Computed values

compound	space group	theory	result
Ga3IrLa	Fmm2	PBEsol	unit cell volume 388.8 Å³; number of formula units Z 4; volume per atom 19.44 Å³
CoHfSi	Pnma	PBE	volume of the conventional unit cell 173.5 Å³; number of formula units Z 4
Ba2O6SeZn	Fm-3m	vdW-DF3-opt1	volume of the conventional unit cell 508.9 Å³; number of atoms in the cell 40; volume per atom 12.72 Å³
Sc2InYN4	Cm	PET-OMat-S (machine-learned potential)	volume of the conventional unit cell 203.6 Å³; number of formula units Z 2
GeNiRh2	Fm-3m	MACE-MPA-0 (machine-learned potential)	cell volume (Z = 4) 211.6 Å³; volume per atom 13.22 Å³
HfSeTe	P3m1	optB86b-vdW	unit cell volume 82.23 Å³; number of formula units Z 1
Cu2LuO4	I4_1/a	r2SCAN+U	cell volume V (Z = 4) 295.1 Å³; volume per atom 10.54 Å³
HfNb2O8Sr	P-3m1	PET-OMat-S (machine-learned potential)	unit cell volume 210.6 Å³; number of formula units Z 1; volume per atom 17.55 Å³
Al4RhW3	Cmmm	PET-OMat-S (machine-learned potential)	cell volume (Z = 2) 241.7 Å³
Hf(SeO3)2	P21/c	r²SCAN	unit cell volume 282.4 Å³; number of formula units Z 2
BeS	Pm-3n	r²SCAN	unit cell volume 216.2 Å³; number of formula units Z 6
CrMo2N4V	P-3m1	MACE-MPA-0 (machine-learned potential)	unit cell volume 75.16 Å³; number of atoms in the cell 8; volume per atom 9.395 Å³